Computed values

When Ba2BiTe (C2/m) is calculated with r2SCAN+rVV10, the density is 5.73 g/cm³, the energy above competing phases is 154 meV/atom and the cohesive energy is 3.83 eV/atom.
We ran a learned potential on (Al2O3)0.488(Sc2O3)0.165(SiO2)0.264(SrO)0.083 glass and found that its density is 3.065 g/cm³, its number density is 80.376 atoms/nm³ and its mean coordination of the cations is 4.746.
When ReRuIr2 (Cmcm, orthorhombic) is calculated with r²SCAN, the density is 19.85 g/cm³, the energy above competing phases is -11 meV/atom, the cohesive energy is 7.23 eV/atom and the states at Fermi level is 0.59 per eV per atom.
We ran r²SCAN on glassy Fe52Cr25B23 (at.%) (remark: a learned potential made the glass) and found that its density is 7.013 g/cm³, its mean coordination is 12.17, its mean bond length is 2.473 Å and its formation energy is 0.118 eV/atom.
When Pr2Cd3Sb4 (Cmcm, orthorhombic) (no spin) is calculated with r2SCAN+rVV10, the density is 7.69 g/cm³ and the states at Fermi level is 0.471 per eV per atom.
When Co24OsPt23 (Cm, monoclinic) is calculated with r²SCAN, the density is 15.79 g/cm³, the energy above competing phases is 26 meV/atom, the cohesive energy is 5.36 eV/atom and the states at Fermi level is 0.60 per eV per atom.
When La2NiPtO6 (P21/c) is calculated with r²SCAN, the density is 8.38 g/cm³, the energy above competing phases is -18 meV/atom and the cohesive energy is 5.91 eV/atom.
When (SnO2)0.571(In2O3)0.2(Al2O3)0.179(Ga2O3)0.05 glass is calculated with r2SCAN+rVV10 (remark: a learned potential made the glass), the density is 5.97 g/cm³.
We ran r2SCAN+rVV10 on Ga2O3–In2O3–ZnO glass (31.2 mol% Ga2O3, 25 mol% In2O3, 43.8 mol% ZnO) (remark: a learned potential made the glass) and found that its density is 5.83 g/cm³.
We ran r²SCAN on Hf3Ge4SbTe (Cmcm, orthorhombic) and found that its density is 9.97 g/cm³, its energy above competing phases is 20 meV/atom, its cohesive energy is 4.95 eV/atom and its states at Fermi level is 0.26 per eV per atom.
When IrPt (I41/amd) is calculated with r²SCAN, the density is 21.86 g/cm³, the mean distance to the nearest neighbour is 2.748 Å, the lattice constant a is 3.887 Å, the lattice constant c is 7.790 Å and the mean distance from the Pt site to its 12 nearest neighbours is 2.750 Å.
When Sb41Se59 glass (at.%) is calculated with r2SCAN+rVV10 (remark: a learned potential made the glass), the density is 5.229 g/cm³, the Young's modulus is 19.857 GPa, the mean coordination is 2.510, the mean bond length is 2.648 Å and the formation energy is -0.189 eV/atom.
We ran r2SCAN+U on Ni2InAlO5 (C2/m, monoclinic) and found that its density is 5.98 g/cm³ and its energy above competing phases is 65 meV/atom.
We ran r²SCAN on La2Ag3In4Ga (P-4m2) and found that its density is 7.73 g/cm³.
Experimentally, CaVO3 (perovskite type, Pnma) has a density of 4.291 g/cm³ (X-ray cell volume). When CaVO3 (P-1, triclinic) is calculated with r2SCAN+U, the density is 4.28 g/cm³.
We ran r²SCAN on Y32N31 (Pm-3m, cubic) (no spin) and found that its density is 5.79 g/cm³, its cohesive energy is 6.38 eV/atom and its states at Fermi level is 0.069 per eV per atom.
We ran r²SCAN on PrCr2Si2C (P4/mmm, tetragonal) and found that its density is 5.89 g/cm³, its energy above competing phases is 32 meV/atom and its states at Fermi level is 0.42 per eV per atom.
When NbNi12Sb3 (Pmm2, orthorhombic) is calculated with r²SCAN, the density is 9.73 g/cm³, the energy above competing phases is 42 meV/atom, the cohesive energy is 4.49 eV/atom and the states at Fermi level is 0.68 per eV per atom.
We ran r²SCAN on Li2Hf3ZrN6 (Cm) and found that its density is 8.684 g/cm³, its mean distance to the nearest neighbour is 2.174 Å, its lattice constant a is 16.42 Å, its lattice constant b is 3.218 Å, its lattice constant c is 5.575 Å and its β of the conventional cell is 109.8 °.
When AlPtNiZn (I-4m2, tetragonal) is calculated with r²SCAN, the density is 11.03 g/cm³, the mean distance to the nearest neighbour is 2.600 Å, the lattice constant a is 3.879 Å, the lattice constant c is 6.926 Å and the mean distance from the Al site to its 12 nearest neighbours is 2.648 Å.
When CaMnAlF7 (P2/m, monoclinic) is calculated with GGA-PBEsol, the density is 2.98 g/cm³ and the energy above competing phases is 35 meV/atom.
When Cr3Te5 (Pm-3m, cubic) is calculated with SCAN, the density is 6.43 g/cm³ and the states at Fermi level is 0.45 per eV per atom.
When Ta(O2)F5 (Imm2, orthorhombic) is calculated with r2SCAN+rVV10, the density is 4.22 g/cm³.
When V11ReSi4 (P-4m2, tetragonal) is calculated with r²SCAN, the density is 6.95 g/cm³, the energy above competing phases is 4 meV/atom, the cohesive energy is 5.40 eV/atom and the states at Fermi level is 1.14 per eV per atom.
When Mn2Au3Sb3 (P4/mmm) is calculated with r2SCAN+rVV10, the density is 10.75 g/cm³, the energy above competing phases is 155 meV/atom, the cohesive energy is 3.39 eV/atom and the states at Fermi level is 0.39 per eV per atom.
When Ti3CdC2 (R-3m, rhombohedral) is calculated with r²SCAN, the density is 5.80 g/cm³, the energy above competing phases is 27 meV/atom, the cohesive energy is 5.82 eV/atom and the states at Fermi level is 0.43 per eV per atom.
When CsFeI2Br (C2/m) is calculated with GGA-PBEsol, the density is 4.371 g/cm³, the mean distance to the nearest neighbour is 2.744 Å, the lattice constant a is 12.57 Å, the lattice constant b is 9.935 Å, the lattice constant c is 6.381 Å and the β of the conventional cell is 94.70 °.
When Mo4C (P2_1/c, monoclinic) is calculated with r²SCAN, the density is 9.57 g/cm³, the energy above competing phases is 46 meV/atom, the cohesive energy is 6.06 eV/atom and the states at Fermi level is 0.56 per eV per atom.
We ran r²SCAN on SrZr2NbN5 (P63/mmc) and found that its density is 5.90 g/cm³, its energy above competing phases is 121 meV/atom, its cohesive energy is 6.25 eV/atom and its states at Fermi level is 0.15 per eV per atom.
When Ag16BiMg8Ga7F56 (C2/m, monoclinic) is calculated with r²SCAN, the density is 5.30 g/cm³, the energy above competing phases is 9 meV/atom and the cohesive energy is 4.02 eV/atom.
We ran r²SCAN on chromium(III) tantalate (CrTaO4) (I4_1md, tetragonal) and found that its density is 7.57 g/cm³, its energy above competing phases is -17 meV/atom and its cohesive energy is 6.64 eV/atom.
We ran r²SCAN on Na2Cu3Ge4O12 (P-1, triclinic) and found that its density is 4.65 g/cm³, its energy above competing phases is 32 meV/atom and its cohesive energy is 4.56 eV/atom.